First-principles data

r2SCAN+rVV10 with HSE06 band edges run on Cr(110)/SrHfO₃(001) finished: electron barrier = 1.17 eV
r2SCAN+rVV10 with HSE06 band edges run on P4/mbm Nb3Si2(100) on I-42d CuAlS2(101) (remark: this method failed a lab check: a barrier's change between two metals on one substrate) finished: electron barrier = 1.43 eV, hole barrier = 1.70 eV
r2SCAN+rVV10 with HSE06 band edges run on hexagonal V₂AlC(0001) on a cubic Dy₂O₃(110) substrate (remark: this method failed a lab check: a barrier's change between two metals on one substrate; 4f levels left out) finished: electron barrier = 1.12 eV, hole barrier = 4.37 eV
r2SCAN+rVV10 with HSE06 band edges run on monoclinic MoO₂(10-1) on a trigonal GeO₂(10-10) substrate, lattice match 2 (remark: this method failed a lab check: a barrier's change between two metals on one substrate) finished: electron barrier = 2.22 eV, hole barrier = 3.21 eV
r2SCAN with HSE06 band edges run on ScGa on Si(001) (remark: this method failed its lab check) finished: electron barrier = 0.05 eV, hole barrier = 1.07 eV
r2SCAN+rVV10 with HSE06 band edges run on hexagonal Ho(10-10) on an orthorhombic BaTiO₃(100) substrate (remark: this method failed a lab check: a barrier's change between two metals on one substrate; 4f levels left out) finished: electron barrier = 0.12 eV, hole barrier = 3.39 eV
r2SCAN+rVV10 with HSE06 band edges run on Pm-3m NbIr3(111) on P42/mnm TiO2(101) (remark: this method failed a lab check: a barrier's change between two metals on one substrate) finished: electron barrier = 0.94 eV, hole barrier = 2.43 eV
r2SCAN with HSE06 band edges run on PdCu on top of 6H-SiC(000-1) (remark: this method failed its lab check) finished: electron barrier = 1.82 eV, hole barrier = 1.08 eV
r2SCAN+rVV10 with HSE06 band edges run on Fm-3m Pb(110) on Pnnm CaCl2(010) (remark: this method failed a lab check: a barrier's change between two metals on one substrate) finished: electron barrier = 2.42 eV, hole barrier = 4.63 eV
r2SCAN with HSE06 band edges run on Yb on BAs(001) (remark: this method failed a lab check: a barrier's change between two contacts on one III–V crystal; this method failed a lab check: a barrier's change between two nitrides or other such compounds on Si or Ge) finished: electron barrier = 1.25 eV, hole barrier = 0.508 eV
r2SCAN+rVV10 with HSE06 band edges run on Rh(001)/ZnO(10−10) finished: electron barrier = 0.482 eV
r2SCAN+rVV10 with HSE06 band edges run on hexagonal Ti(10-11) on a tetragonal Cu₂ZnSiTe₄(103) substrate (remark: this method failed a lab check: a barrier's change between two metals on one substrate) finished: electron barrier = 0.655 eV, hole barrier = 0.224 eV